{"compound": "Cu2HgSiTe3S", "space_group": "Cm, No. 8", "system": "holes in the valence band", "method": "HSE06 + SOC", "Seebeck coefficient at 900 K (doping 1e+18 per cm³) [μV/K]": 385, "Seebeck coefficient at 900 K (doping 1e+19 per cm³) [μV/K]": 394, "Seebeck coefficient at 900 K (doping 1e+20 per cm³) [μV/K]": 227, "Seebeck coefficient at 900 K (doping 1e+21 per cm³) [μV/K]": 114}
{"compound": "NaSr3TaO6", "space_group": "R-3c, No. 167", "system": "holes in the valence band", "method": "r²SCAN + SOC", "Seebeck coefficient at 900 K (doping 1e+18 per cm³) [μV/K]": 863, "Seebeck coefficient at 900 K (doping 1e+19 per cm³) [μV/K]": 664, "Seebeck coefficient at 900 K (doping 1e+20 per cm³) [μV/K]": 466, "Seebeck coefficient at 900 K (doping 1e+21 per cm³) [μV/K]": 270}
{"compound": "BaCu2S2", "space_group": "Pnma", "system": "electrons", "method": "r²SCAN + SOC", "Seebeck coefficient at 900 K (doping 1e+18 per cm³) [μV/K]": -674, "Seebeck coefficient at 900 K (doping 1e+19 per cm³) [μV/K]": -478, "Seebeck coefficient at 900 K (doping 1e+20 per cm³) [μV/K]": -281, "Seebeck coefficient at 900 K (doping 1e+21 per cm³) [μV/K]": -91}
{"compound": "Ba3As2P", "space_group": "P-62m", "system": "electrons", "method": "r²SCAN + SOC", "remark": "The undoped crystal's own electrons and holes change the coefficient by 10 μV/K or more up to 10¹⁸ per cm³ at 600 K and up to 10¹⁹ at 900 K, and the second set's often at heavier doping and lower temperature too. Those values hang on the gap, and on giving electrons and holes the same relaxation time. r2SCAN usually makes a gap too narrow. HSE06 gives these bands a gap of 0.91 eV", "Seebeck coefficient at 900 K (doping 1e+18 per cm³) [μV/K]": -369, "Seebeck coefficient at 900 K (doping 1e+19 per cm³) [μV/K]": -348, "Seebeck coefficient at 900 K (doping 1e+20 per cm³) [μV/K]": -193, "Seebeck coefficient at 900 K (doping 1e+21 per cm³) [μV/K]": -72}
{"compound": "CsNaSe", "space_group": "P4/nmm, No. 129", "system": "holes in the valence band", "method": "r²SCAN + SOC", "Seebeck coefficient at 900 K (doping 1e+18 per cm³) [μV/K]": 743, "Seebeck coefficient at 900 K (doping 1e+19 per cm³) [μV/K]": 545, "Seebeck coefficient at 900 K (doping 1e+20 per cm³) [μV/K]": 351, "Seebeck coefficient at 900 K (doping 1e+21 per cm³) [μV/K]": 188}
{"compound": "half-Heusler HfRhBi", "system": "holes in the valence band", "method": "HSE06 + SOC", "Seebeck coefficient at 900 K (doping 1e+18 per cm³) [μV/K]": 383, "Seebeck coefficient at 900 K (doping 1e+19 per cm³) [μV/K]": 447, "Seebeck coefficient at 900 K (doping 1e+20 per cm³) [μV/K]": 259, "Seebeck coefficient at 900 K (doping 1e+21 per cm³) [μV/K]": 107}
{"compound": "half-Heusler ZrRhSb", "system": "electrons in the conduction band", "method": "HSE06 + SOC", "Seebeck coefficient at 900 K (doping 1e+18 per cm³) [μV/K]": -778, "Seebeck coefficient at 900 K (doping 1e+19 per cm³) [μV/K]": -582, "Seebeck coefficient at 900 K (doping 1e+20 per cm³) [μV/K]": -385, "Seebeck coefficient at 900 K (doping 1e+21 per cm³) [μV/K]": -194}
{"compound": "CaLaAgF6", "space_group": "P3, No. 143", "system": "holes in the valence band", "method": "HSE06 + SOC", "remark": "The holes are so heavy that they may hop rather than move in bands, which the calculation assumes", "Seebeck coefficient at 900 K (doping 1e+18 per cm³) [μV/K]": 843, "Seebeck coefficient at 900 K (doping 1e+19 per cm³) [μV/K]": 645, "Seebeck coefficient at 900 K (doping 1e+20 per cm³) [μV/K]": 446, "Seebeck coefficient at 900 K (doping 1e+21 per cm³) [μV/K]": 247}
{"compound": "La6UO12", "space_group": "R-3, No. 148", "system": "electrons in the conduction band", "method": "r²SCAN + SOC", "remark": "The electrons are so heavy that they may hop rather than move in bands, which the calculation assumes", "Seebeck coefficient at 900 K (doping 1e+18 per cm³) [μV/K]": -752, "Seebeck coefficient at 900 K (doping 1e+19 per cm³) [μV/K]": -553, "Seebeck coefficient at 900 K (doping 1e+20 per cm³) [μV/K]": -354, "Seebeck coefficient at 900 K (doping 1e+21 per cm³) [μV/K]": -142}
{"compound": "Pd(AsF6)2", "space_group": "P-1", "system": "holes", "method": "HSE06 + SOC", "remark": "The holes are so heavy that they may hop rather than move in bands, which the calculation assumes", "Seebeck coefficient at 900 K (doping 1e+18 per cm³) [μV/K]": 800, "Seebeck coefficient at 900 K (doping 1e+19 per cm³) [μV/K]": 602, "Seebeck coefficient at 900 K (doping 1e+20 per cm³) [μV/K]": 403, "Seebeck coefficient at 900 K (doping 1e+21 per cm³) [μV/K]": 197}
{"compound": "Bi4V2O11", "space_group": "P-1, No. 2", "system": "holes in the valence band", "method": "r²SCAN + SOC", "Seebeck coefficient at 900 K (doping 1e+18 per cm³) [μV/K]": 780, "Seebeck coefficient at 900 K (doping 1e+19 per cm³) [μV/K]": 582, "Seebeck coefficient at 900 K (doping 1e+20 per cm³) [μV/K]": 384, "Seebeck coefficient at 900 K (doping 1e+21 per cm³) [μV/K]": 188}
{"compound": "Sr3Al2MoO9", "space_group": "P-3m1, No. 164", "system": "holes in the valence band", "method": "HSE06 + SOC", "Seebeck coefficient at 900 K (doping 1e+18 per cm³) [μV/K]": 826, "Seebeck coefficient at 900 K (doping 1e+19 per cm³) [μV/K]": 628, "Seebeck coefficient at 900 K (doping 1e+20 per cm³) [μV/K]": 430, "Seebeck coefficient at 900 K (doping 1e+21 per cm³) [μV/K]": 241}
{"compound": "ordered Sr0.8Ca0.2F2", "space_group": "I4/m, No. 87", "system": "holes in the valence band", "method": "r²SCAN + SOC", "Seebeck coefficient at 900 K (doping 1e+18 per cm³) [μV/K]": 943, "Seebeck coefficient at 900 K (doping 1e+19 per cm³) [μV/K]": 745, "Seebeck coefficient at 900 K (doping 1e+20 per cm³) [μV/K]": 547, "Seebeck coefficient at 900 K (doping 1e+21 per cm³) [μV/K]": 351}
{"compound": "Rb2(N3)I", "space_group": "P4/mbm, No. 127", "system": "electrons in the conduction band", "method": "HSE06 + SOC", "Seebeck coefficient at 900 K (doping 1e+18 per cm³) [μV/K]": -626, "Seebeck coefficient at 900 K (doping 1e+19 per cm³) [μV/K]": -428, "Seebeck coefficient at 900 K (doping 1e+20 per cm³) [μV/K]": -233, "Seebeck coefficient at 900 K (doping 1e+21 per cm³) [μV/K]": -78}
{"compound": "ordered CuIn0.5Al0.5SeS", "space_group": "C2, No. 5", "system": "electrons in the conduction band", "method": "r²SCAN + SOC", "remark": "The undoped crystal's own electrons and holes change the coefficient by 10 μV/K or more up to 10¹⁸ per cm³ at 900 K, and the second set's often at heavier doping and lower temperature too. Those values hang on the gap, and on giving electrons and holes the same relaxation time. r2SCAN usually makes a gap too narrow. HSE06 gives these bands a gap of 1.71 eV", "Seebeck coefficient at 900 K (doping 1e+18 per cm³) [μV/K]": -399, "Seebeck coefficient at 900 K (doping 1e+19 per cm³) [μV/K]": -223, "Seebeck coefficient at 900 K (doping 1e+20 per cm³) [μV/K]": -89}
{"compound": "AuSn2As3", "space_group": "Cc, No. 9", "system": "electrons in the conduction band", "method": "r²SCAN + SOC", "remark": "The undoped crystal's own electrons and holes change the coefficient by 10 μV/K or more up to 10²⁰ per cm³ at 300 K, up to 10²⁰ at 600 K and up to 10²⁰ at 900 K, and the second set's often at heavier doping and lower temperature too. Those values hang on the overlap, and on giving electrons and holes the same relaxation time. r2SCAN can close a real gap. HSE06 gives these bands no gap", "Seebeck coefficient at 900 K (doping 1e+18 per cm³) [μV/K]": -36, "Seebeck coefficient at 900 K (doping 1e+19 per cm³) [μV/K]": -38, "Seebeck coefficient at 900 K (doping 1e+20 per cm³) [μV/K]": -51, "Seebeck coefficient at 900 K (doping 1e+21 per cm³) [μV/K]": -68}
{"compound": "MgZnS2", "space_group": "R3m", "system": "electrons", "method": "r²SCAN + SOC", "Seebeck coefficient at 900 K (doping 1e+18 per cm³) [μV/K]": -450, "Seebeck coefficient at 900 K (doping 1e+19 per cm³) [μV/K]": -257, "Seebeck coefficient at 900 K (doping 1e+20 per cm³) [μV/K]": -98}
{"compound": "NaMgBO3", "space_group": "C2/c, No. 15", "system": "holes in the valence band", "method": "HSE06 + SOC", "Seebeck coefficient at 900 K (doping 1e+18 per cm³) [μV/K]": 774, "Seebeck coefficient at 900 K (doping 1e+19 per cm³) [μV/K]": 576, "Seebeck coefficient at 900 K (doping 1e+20 per cm³) [μV/K]": 378, "Seebeck coefficient at 900 K (doping 1e+21 per cm³) [μV/K]": 188}
{"compound": "K2ZnCr4O14·2H2O", "space_group": "P-1, No. 2", "system": "electrons in the conduction band", "method": "HSE06 + SOC", "remark": "The electrons are so heavy that they may hop rather than move in bands, which the calculation assumes", "Seebeck coefficient at 900 K (doping 1e+18 per cm³) [μV/K]": -821, "Seebeck coefficient at 900 K (doping 1e+19 per cm³) [μV/K]": -623, "Seebeck coefficient at 900 K (doping 1e+20 per cm³) [μV/K]": -424, "Seebeck coefficient at 900 K (doping 1e+21 per cm³) [μV/K]": -227}
{"compound": "Sr3GeO", "space_group": "Imma, No. 74", "system": "electrons in the conduction band", "method": "HSE06 + SOC", "Seebeck coefficient at 900 K (doping 1e+18 per cm³) [μV/K]": -214, "Seebeck coefficient at 900 K (doping 1e+19 per cm³) [μV/K]": -331, "Seebeck coefficient at 900 K (doping 1e+20 per cm³) [μV/K]": -163}
{"compound": "La2W2O9", "space_group": "P-1, No. 2", "system": "holes in the valence band", "method": "r²SCAN + SOC", "Seebeck coefficient at 900 K (doping 1e+18 per cm³) [μV/K]": 762, "Seebeck coefficient at 900 K (doping 1e+19 per cm³) [μV/K]": 564, "Seebeck coefficient at 900 K (doping 1e+20 per cm³) [μV/K]": 365, "Seebeck coefficient at 900 K (doping 1e+21 per cm³) [μV/K]": 169}
{"compound": "Sr6CaSn(BO3)6", "space_group": "R-3, No. 148", "system": "electrons in the conduction band", "method": "HSE06 + SOC", "Seebeck coefficient at 900 K (doping 1e+18 per cm³) [μV/K]": -579, "Seebeck coefficient at 900 K (doping 1e+19 per cm³) [μV/K]": -382, "Seebeck coefficient at 900 K (doping 1e+20 per cm³) [μV/K]": -193, "Seebeck coefficient at 900 K (doping 1e+21 per cm³) [μV/K]": -42}
{"compound": "xenotime terbium(III) phosphate", "system": "holes in the valence band", "method": "r²SCAN + SOC", "Seebeck coefficient at 900 K (doping 1e+18 per cm³) [μV/K]": 874, "Seebeck coefficient at 900 K (doping 1e+19 per cm³) [μV/K]": 675, "Seebeck coefficient at 900 K (doping 1e+20 per cm³) [μV/K]": 478, "Seebeck coefficient at 900 K (doping 1e+21 per cm³) [μV/K]": 283}
{"compound": "AuAlS2", "space_group": "P6_3/mmc, No. 194", "system": "electrons in the conduction band", "method": "HSE06 + SOC", "Seebeck coefficient at 900 K (doping 1e+18 per cm³) [μV/K]": -579, "Seebeck coefficient at 900 K (doping 1e+19 per cm³) [μV/K]": -381, "Seebeck coefficient at 900 K (doping 1e+20 per cm³) [μV/K]": -194, "Seebeck coefficient at 900 K (doping 1e+21 per cm³) [μV/K]": -60}